Calculations on LaAu3Si2 (Cmcm) with r²SCAN+rVV10 yield a total magnetic moment per atom of 0.00 μB/atom. With r²SCAN+rVV10, we obtain for SiSe3 (P-1) a total magnetic moment per atom of 0.00 μB/atom. Calculations on Ca3Co2O7 (Cc) with r²SCAN+U yield a total magnetic moment per atom of 0.00 μB/atom. Calculations on the CoCu2Al (11-20) surface (R3m) (film 5.2 angstroms in thickness) with r2SCAN yield a total magnetic moment per atom of 0.39 μB/atom. With r2SCAN, we obtain for CuNb2BSe2 (P3m1) a total magnetic moment per atom of 0.00 μB/atom. With MN15-L, we obtain for Cs2NaVI6 (P-3m1) a total magnetic moment per atom of 0.20 μB/atom. With r²SCAN+U, we obtain for Li5Co2MnO8 (P1) a total magnetic moment per atom of 0.00 μB/atom. Calculations on Tl8BaSnTe6 (I4/m) with r²SCAN+rVV10 yield a total magnetic moment per atom of 0.00 μB/atom. Calculations on TiCo4Ir3 (I4/mmm) (at 9 gigapascals) with PBEsol yield a total magnetic moment per atom of 0.71 μB/atom. Calculations on Ce2PdIn8 (P4/mmm) (+3% strain along [100], no Poisson relaxation) with PBEsol yield a total magnetic moment per atom of 0.12 μB/atom. Calculations on Ba3ScInN4 (Pmm2) with r2SCAN yield a total magnetic moment per atom of 0.02 μB/atom. With r²SCAN+rVV10, we obtain for MgGaH5 (Pnma) a total magnetic moment per atom of 0.00 μB/atom. With r2SCAN, we obtain for NaMnAs (P4/nmm) a total magnetic moment per atom of 0.00 μB/atom. Calculations on BaSrNiWO6 (F-43m) with r²SCAN+U yield a total magnetic moment per atom of 0.00 μB/atom. Calculations on Rb2Mn2USe6 (C2/m) with r²SCAN+rVV10 yield a total magnetic moment per atom of 0.91 μB/atom. With r²SCANh, we obtain for Rb2Lu4Cu4S9 (C2/m) a total magnetic moment per atom of 0.00 μB/atom.